Calculated properties

At the DFT (r2SCAN) level, LuBi3O6 (R-3) shows a unit cell volume (hexagonal axes) of 1013 Å³, a number of formula units Z of 6 and a volume per atom of 16.89 Å³.